Calculated properties

We ran DFT-PBEsol on monoclinic ordered AlTa$_{0.5}$Nb$_{0.5}$O$_4$ (space group P2) and found that its volume of the conventional unit cell is 120.5 Å³ and its number of atoms in the cell is 12. We ran DFT-HSE06 on Ti3O4 (space group I4/mmm) and found that its conventional cell volume is 136.5 Å³, its number of atoms in the cell is 14 and its volume per atom is 9.750 Å³. We ran HSEsol on Cs2LaBr5 (space group Pnma) and found that its unit-cell volume is 1211 Å³ and its number of atoms in the cell is 32. We ran r2SCAN+U on YCu3Rh4O12 (space group Im-3) and found that its cell volume (40 atoms) is 411.6 Å³. We ran DFT (LDA) on hexagonal InB$_3$N$_4$ (space group P-6m2) and found that its cell volume (Z = 1) is 92.15 Å³. We ran DFT-r2SCAN on V2CoPd6 (space group Fmmm) and found that its unit cell volume is 512.6 Å³ and its number of atoms in the cell is 36. When trigonal Pd$_3$Mg$_3$GeSb$_2$ (space group P3m1) is calculated with DFT-r2SCAN, the conventional cell volume is 180.0 Å³, the number of formula units Z is 1 and the volume per atom is 20.00 Å³. When NiAs-type platinum monobismuthide is calculated with RPBE, the unit-cell volume (Z = 2) is 96.34 Å³.